Computed values

a-SnO₂-In₂O₃-SiO₂-Ga₂O₃ (molar ratio 46.5:17:27.7:8.8)
functional: r2SCAN+rVV10
remark: a learned potential made the glass; this method failed its lab check; its conductivities tend to be low
thermal conductivity (Allen-Feldman, 300 K): 0.691 W/m-K
300 K thermal diffusivity: 0.296 mm²/s

amorphous Al52Hf48 oxide
functional: r2SCAN+rVV10
remark: a learned potential made the glass; this method failed its lab check; its conductivities tend to be low
thermal conductivity (Allen-Feldman, 300 K): 0.893 W/m-K
300 K thermal diffusivity: 0.352 mm²/s

a-La₂O₃-HfO₂ (molar ratio 41.8:58.2)
functional: r2SCAN+rVV10
remark: a learned potential made the glass; this method failed its lab check; its conductivities tend to be low
thermal conductivity (Allen-Feldman, 300 K): 0.748 W/m-K
300 K thermal diffusivity: 0.335 mm²/s

a-La₂O₃-HfO₂-PbO (molar ratio 33.3:53.3:13.3)
functional: r2SCAN+rVV10
remark: a learned potential made the glass; this method failed its lab check; its conductivities tend to be low
thermal conductivity (Allen-Feldman, 300 K): 0.704 W/m-K
300 K thermal diffusivity: 0.318 mm²/s

a-ZnO-SnO₂-GeO₂ (molar ratio 75:16:9)
functional: r2SCAN+rVV10
remark: a learned potential made the glass; this method failed its lab check; its conductivities tend to be low
thermal conductivity (Allen-Feldman, 300 K): 0.770 W/m-K
300 K thermal diffusivity: 0.290 mm²/s